DFT results

| compound | symmetry | functional | result |
|---|---|---|---|
| lanthanum ruthenium aluminum carbide (LaRu2AlC) | Cmcm | r²SCAN | (ρλ)_max (worst transport axis) 28.8 ×10⁻¹⁶ Ω m² |
| intermetallic HfZr6Rh2 | C2/m | r²SCAN | Hf-5d N(E_F) per eV per Hf atom 0.60; Zr-4d N(E_F) per eV per Zr atom 0.92; Rh-4d N(E_F) per eV per Rh atom 0.32 |
| C13H20O3 | P-1 | r2SCAN+rVV10 shifted to the HSE06 gap | index of refraction at 26° to the a-axis for a wavelength of 589 nm 1.59; n (λ = 589 nm, E at 22° to b) 1.62; refractive index at 589 nm at 28° to the c axis 1.70 |
| potassium manganese niobium chloride (K2MnNb6Cl18) | R-3 | r2SCAN+U shifted to the HSE06 gap | computed optical absorption onset relative to E_g 0.00 eV; lowest photon energy with direct absorption coefficient α_dir ≥ 10 μm⁻¹ 1.61 eV; direct absorption coefficient at 589 nm 0.00 per μm; photovoltaic efficiency limit of a 0.5 μm film from direct optical transitions 18.7 % |